DFT results

1. hexagonal WO$_3$ (P6$_3$cm): PBE0 volume of the conventional unit cell (24 atoms) 360.2 Å³
2. cubic Co$_3$FeN$_4$ (P$\bar{4}$3m): TM unit cell volume 75.06 Å³, number of atoms in the cell 8
3. cubic Ga$_7$Hf (Fm$\bar{3}$m): DFT (LDA) unit cell volume (32 atoms) 531.3 Å³
4. tetragonal NiMgO$_2$ (P4/mmm): DFT (LDA) (remark: doubtful) volume of the unit cell 34.16 Å³, number of formula units Z 1
5. Y2Mn3RuSi4 (P-4m2): DFT-r2SCAN unit cell volume (Z = 1) 165.6 Å³
6. Lu2CS (P63/mmc): DFT-HSE06 unit-cell volume 141.7 Å³, number of atoms in the cell 8
7. rhombohedral Sr$_4$OSe$_3$ (R$\bar{3}$m): DFT-PBEsol cell volume V (hexagonal axes) 625.2 Å³, number of formula units Z 3
8. rhombohedral ZnCu$_6$ (R$\bar{3}$): DFT-r2SCAN unit-cell volume (hexagonal axes, 21 atoms) 245.9 Å³
9. Sr7V2H2O9 (Immm): DFT-r2SCAN unit cell volume 572.4 Å³, number of formula units Z 2
10. tetragonal AlCu$_3$Ag$_4$ (I4/mmm): DFT-PBEsol cell volume V 231.0 Å³, number of formula units Z 2
11. K2NaAlF6 (Fm-3m): DFT-PBEsol unit-cell volume (40 atoms) 535.0 Å³
12. Ag2PbSbCl8 (P2/m): r2SCAN+rVV10 volume of the conventional unit cell (Z = 1) 318.5 Å³